Simulation summary

## Mo3Te2S4 in P3m1, no. 156
HSE06 with spin–orbit coupling results
S (undoped, 300 K): 4 uV/K
S (undoped, 600 K): -2 uV/K
S (undoped, 900 K): -10 uV/K

## LiYSe2 in R-3m
r²SCAN with spin–orbit coupling results
intrinsic a-axis thermopower at 900 K: -540 uV/K
undoped thermopower at 900 K with ∇T along c: -57 uV/K

## RhSn in P213
r²SCAN with spin–orbit coupling results
remark: The undoped crystal's own electrons and holes change the coefficient by 10 μV/K or more up to 10²¹ per cm³ at 300 K, up to 10²¹ at 600 K and up to 10²¹ at 900 K, and the second set's often at heavier doping and lower temperature too. Those values hang on the overlap, and on giving electrons and holes the same relaxation time. HSE06 gives these bands no gap
S (undoped, 300 K): 31 uV/K
S (undoped, 600 K): 39 uV/K
S (undoped, 900 K): 30 uV/K